DFT results

crystal  space group  system  theory  remark  result
monoclinic Be2ZnSe3  Cc, monoclinic  beryllium-site vacancy (V_Be), 4a site at (0.0, 0.25, 0.5)  r2SCAN with HSE06 band edges  -  charge-state transition level (2-/-) referenced to the VBM 1.34 eV; charge-state transition level (2-/-) under the CBM 2.19 eV
a-Si36.36O45.45N18.18  -  germanium at the silicon position (Ge_Si), averaged over sites  DFT-HSE06  this method failed its lab check in oxides; a learned potential made the glass; HSE06 spreads holes too much in silica; the carrier often lies away from the defect  charge-state transition level (0/+) referenced to the VBM 0.12 eV; charge-state transition level (0/+) under the CBM 5.34 eV
HfSiO4  I41/amd  N on O's site next to Y on Hf's site  DFT-HSE06  -  charge-state transition level (-/0) referenced to the VBM 2.00 eV; charge-state transition level (-/0) under the CBM 5.24 eV; charge-state transition level (2-/-) referenced to the VBM 3.12 eV; charge-state transition level (2-/-) under the CBM 4.12 eV
monoclinic HfO2  P21/c  Ti on Hf's site next to a vacancy of Hf  DFT-r2SCAN  Ti_Hf–v_Hf(-4) may not be converged; some electrons of Ti_Hf–v_Hf(-5) may be the host's own; Ti_Hf–v_Hf(-5) may not be converged; Ti_Hf–v_Hf can rearrange into a lower defect  charge-state transition level (5-/4-) referenced to the VBM 4.39 eV
Cu3TaTe4  P-43m  Fe on Ta's site  DFT-HSE06  -  charge-state transition level (0/+) referenced to the VBM 0.02 eV; charge-state transition level (0/+) under the CBM 1.70 eV; charge-state transition level (-/0) referenced to the VBM 0.48 eV; charge-state transition level (-/0) under the CBM 1.24 eV; charge-state transition level (2-/-) referenced to the VBM 1.00 eV; charge-state transition level (2-/-) under the CBM 0.72 eV
orthorhombic ordered W0.5Mo0.5O3  Amm2, orthorhombic  tungsten self-interstitial (W_i)  DFT-HSE06  -  charge-state transition level (5+/6+) referenced to the VBM 1.90 eV; charge-state transition level (5+/6+) under the CBM 0.83 eV
orthorhombic Lu3B5O12  Pmna, orthorhombic  lutetium self-interstitial (Lu_i)  r2SCAN with HSE06 band edges  -  charge-state transition level (-/0) referenced to the VBM 6.74 eV; charge-state transition level (2-/-) referenced to the VBM 7.13 eV
trigonal CdMg2O3  P-3m1, trigonal  magnesium self-interstitial (Mg_i)  r2SCAN with HSE06 band edges  further charges may be stable  charge-state transition level (+/2+) referenced to the VBM 2.80 eV; charge-state transition level (+/2+) under the CBM 0.85 eV; charge-state transition level (0/+) referenced to the VBM 3.22 eV; charge-state transition level (0/+) under the CBM 0.43 eV
tetragonal Sc2La2BaO7  P42/mnm, tetragonal  oxygen-site vacancy (V_O), 8j site at (0.3, 0.3, 0.29)  r2SCAN with HSE06 band edges  further charges may be stable  charge-state transition level (+/2+) referenced to the VBM 3.21 eV; charge-state transition level (+/2+) under the CBM 2.12 eV; charge-state transition level (0/+) referenced to the VBM 4.13 eV; charge-state transition level (0/+) under the CBM 1.20 eV
CuAu-type InCuS2  -  indium self-interstitial (In_i)  r2SCAN with HSE06 band edges  further charges may be stable  charge-state transition level (0/+) referenced to the VBM 1.11 eV; charge-state transition level (0/+) under the CBM 0.01 eV
orthorhombic Ca2Si  Pnma, orthorhombic  calcium self-interstitial (Ca_i)  DFT-HSE06  further charges may be stable  charge-state transition level (+/2+) referenced to the VBM 0.68 eV; charge-state transition level (+/2+) under the CBM 0.03 eV; charge-state transition level (0/+) referenced to the VBM 0.71 eV; charge-state transition level (0/+) under the CBM 0.00 eV
tetragonal ZnCdGe2P4  I-4, tetragonal  interstitial hydrogen atom (H_i)  r2SCAN with HSE06 band edges  -  charge-state transition level (-/+) referenced to the VBM 1.31 eV; charge-state transition level (-/+) under the CBM 0.54 eV
rhombohedral InGeSe  R-3m, rhombohedral  fluorine at the selenium position (F_Se)  DFT-HSE06  further charges may be stable  charge-state transition level (-/+) referenced to the VBM 0.69 eV; charge-state transition level (-/+) under the CBM 0.06 eV
BaSb2O6  P-31m  interstitial O  DFT-HSE06  -  charge-state transition level (0/+) referenced to the VBM 1.70 eV; charge-state transition level (0/+) under the CBM 3.13 eV; charge-state transition level (2-/0) referenced to the VBM 3.88 eV; charge-state transition level (2-/0) under the CBM 0.95 eV
BaZn(CO3)F2  P63/m  Li on Zn's site  r2SCAN with HSE06 band edges  further charges may be stable  charge-state transition level (-/0) referenced to the VBM 1.74 eV; charge-state transition level (-/0) under the CBM 5.41 eV
Ag2HgGeTe2S2  C2  Ni on Ge's site  r2SCAN+rVV10 with HSE06 band edges  further charges may be stable  charge-state transition level (-/0) referenced to the VBM 0.53 eV; charge-state transition level (-/0) under the CBM 0.33 eV; charge-state transition level (2-/-) referenced to the VBM 0.86 eV; charge-state transition level (2-/-) under the CBM 0.00 eV